According to r2SCAN meta-GGA, LaPdAu4 (P-6m2) has an incompressibility of 127 GPa. According to DFT (PBEsol), zinc-blende ZnPo has an incompressibility of 43 GPa.